Mg2Rh2Ga3 (space group C2/m, no. 12)
functional: PBEsol
cell volume V (Z = 2): 230.0 Å³

Si12O23 (space group P1, no. 1)
functional: r²SCAN
unit-cell volume: 445.9 Å³
number of atoms in the cell: 35

TiGe3N5 (space group P6_3/mmc, no. 194)
functional: r²SCAN
volume of the unit cell (18 atoms): 202.5 Å³

NaSrSb (space group F-43m)
functional: optB88-vdW
unit cell volume: 438.5 Å³
number of formula units Z: 4

GaAl2N3 (space group Imm2)
functional: MACE-MPA-0 (machine-learned potential)
unit cell volume: 131.8 Å³
number of formula units Z: 2

SrGa2Se2S2 (space group Cccm)
functional: r²SCAN+rVV10
conventional cell volume (28 atoms): 701.4 Å³
volume per atom: 25.05 Å³

antiperovskite Sc3AlC
functional: PBE
cell volume: 91.60 Å³
number of atoms in the cell: 5

KBiSe2 (space group R-3m)
functional: r²SCAN+rVV10
volume of the unit cell (hexagonal axes): 359.8 Å³
number of formula units Z: 3

CsLa2Br5 (space group I4/mcm, no. 140)
functional: HSE06+D3
conventional cell volume (Z = 4): 1009 Å³
volume per atom: 31.52 Å³

Heusler VFe2Ga
functional: MACE-MPA-0 (machine-learned potential)
unit-cell volume: 192.0 Å³
number of atoms in the cell: 16

sulfur dioxide (space group Fdd2, no. 43)
functional: PBEsol
unit cell volume: 493.5 Å³
number of atoms in the cell: 24

Ti4CrMnInAl (space group Pmm2, no. 25)
functional: r²SCAN
unit cell volume: 133.3 Å³
number of atoms in the cell: 8

MgPbSSe (space group R3m)
functional: PET-OMat-S (machine-learned potential)
cell volume (hexagonal axes, 12 atoms): 286.0 Å³

potassium digermanate (space group P2_1/c, no. 14)
functional: HSE06
unit cell volume (36 atoms): 645.8 Å³

CuAuO2 (space group R-3m, no. 166)
functional: PBE
unit cell volume (hexagonal axes, 12 atoms): 176.6 Å³
volume per atom: 14.72 Å³

Zn2TaN3 (space group C2/m)
functional: PET-OMAD-S (machine-learned potential)
conventional cell volume (24 atoms): 247.3 Å³
volume per atom: 10.30 Å³

ordered Cd0.25Zn0.75S (space group P3m1, no. 156)
functional: PBEsol
unit-cell volume (16 atoms): 328.6 Å³

NbMo15 (space group Pm-3m, no. 221)
functional: r²SCAN
unit cell volume (16 atoms): 252.0 Å³

L12 La3In
functional: r²SCAN
unit-cell volume (4 atoms): 131.2 Å³

Co11NiZn4C2 (space group I4mm, no. 107)
functional: SevenNet-0 (machine-learned potential)
unit cell volume: 396.0 Å³
number of atoms in the cell: 36
volume per atom: 11.00 Å³

Nb2Fe3Al (space group P6_3/mmc, no. 194)
functional: PBEsol
volume of the unit cell (12 atoms): 158.8 Å³

In8P7As (space group Fmm2)
functional: r²SCAN
cell volume V: 1668 Å³
number of atoms in the cell: 64

ordered BaZr0.5Ti0.5O3 (space group Fm-3m, no. 225)
functional: SevenNet-l3i5 (machine-learned potential)
unit cell volume: 568.0 Å³
number of atoms in the cell: 40

Hf2ZrNi (space group P4/mmm, no. 123)
functional: r²SCAN
unit cell volume (4 atoms): 76.15 Å³
volume per atom: 19.04 Å³

Nb4Pt (space group Fmmm, no. 69)
functional: MS-PBEl
unit cell volume (Z = 4): 343.7 Å³

Pt3S4Se2 (space group C2/m, no. 12)
functional: rev-vdW-DF2
volume of the unit cell: 356.0 Å³
number of formula units Z: 2

Ta10ZrV (space group C2/m, no. 12)
functional: r²SCAN
unit cell volume: 432.3 Å³
number of formula units Z: 2

Si6Ge5C (space group P31m, no. 157)
functional: LDA
cell volume V (Z = 1): 224.4 Å³
volume per atom: 18.70 Å³

TiV2O7 (space group Pa-3)
functional: r²SCAN
unit-cell volume: 628.4 Å³
number of formula units Z: 4

CdHg5Se3Te3 (space group P3m1)
functional: Stillinger-Weber (force field)
volume of the conventional unit cell (12 atoms): 370.6 Å³

Pb2SbI (space group R-3m, no. 166)
functional: r²SCAN+rVV10
unit cell volume (hexagonal axes, Z = 3): 427.0 Å³
volume per atom: 35.58 Å³

Ba2HgP2 (space group Cmc2_1, no. 36)
functional: HSE06
cell volume V: 611.8 Å³
number of formula units Z: 4
volume per atom: 30.59 Å³